Compound  Symmetry  Functional  Remark  ΔEf [eV/atom]
YCu2Zn  No. 62  DFT-r2SCAN  -  -0.28
NiPtF6  No. 148  LAK  doubtful: it includes the strain energy of another functional's geometry  -2.04
ScCo3C  No. 221  DFT-PBEsol  -  -0.37
BSF  No. 156  r2SCAN+rVV10  doubtful: it includes the strain energy of another functional's geometry  -1.64
La8Zn2Ge  No. 12  DFT-r2SCAN  -  -0.28
Sr2Pb2Cu3CmO8  P2/m  DFT-r2SCAN  -  -1.87
LaZn3In  No. 67  DFT-r2SCAN  -  -0.45
ScMn2Al  No. 99  DFT-r2SCAN  -  -0.23
C8H10N2O6  P1  r2SCAN+D3(BJ)  doubtful: it includes the strain energy of another functional's geometry  -0.52
half-Heusler MnPtSn  -  AM05  -  -0.24
K2SeS2O6  P21/c  DFT-r2SCAN  -  -1.58
CaPd3Ge  No. 74  vdW-DF-cx  doubtful: it includes the strain energy of another functional's geometry  -0.57
RuPtAl2  P4/mmm  DFT-HSE06  doubtful: it includes the strain energy of another functional's geometry  -1.16
MgFe2B4  No. 71  DFT-r2SCAN  -  -0.16
cubic FeV2O4  -  vdW-DF-cx  -  -2.01
Zr2MoGe2Si4  No. 21  DFT-r2SCAN  -  -0.41
Na2CuFeO4  No. 10  r2SCAN+U  -  -1.48
Pb2Mg2S3Se  No. 25  DFT-r2SCAN  -  -0.97
PtAl4Sn  P4/mmm  PET-OMat-S (machine-learned potential)  -  -0.36
CdHfN2  No. 122  DFT-r2SCAN  -  -0.93
Ni3ZnN  Pm-3m  DFT-r2SCAN  -  -0.17
LiZr2Ta3N6  No. 193  DFT-r2SCAN  -  -1.61
Au5In2  No. 15  DFT-HSE06  doubtful: it includes the strain energy of another functional's geometry  -0.16
Mg3HgSe4  No. 215  DFT-r2SCAN  -  -1.16
SnV3S5Te3  No. 156  MACE-MPA-0 (machine-learned potential)  doubtful: it includes the strain energy of another functional's geometry  -0.47
sulvanite Cu3NbSe4  P-43m  HSEsol  -  -0.65
LiNpVO6  No. 2  r2SCAN+U  -  -2.64
Na4HgSb2  R-3m  r2SCAN+rVV10  doubtful: it includes the strain energy of another functional's geometry  -0.45
Ti3BeB5  No. 189  DFT-r2SCAN  -  -0.95
SrCa2Cd3O6  C2/m  MACE-MPA-0+D3(BJ) (machine-learned potential)  -  -2.20
Ti4WRu3  No. 123  DFT-r2SCAN  -  -0.61
GaAlNSb  No. 115  DFT (LDA)  -  -0.25